DFT results

According to r2SCAN, B4CsH16Y (space group I4_1/a) has a percent a-axis strain at 1% volumetric strain of 0.34 and a percent change in lattice parameter c per 1% change in volume of 0.32.
At the TASK level, AsCaLi (space group Pnma) shows a calculated TASK band gap indirectness (E_dir − E_g) of 0.00 eV.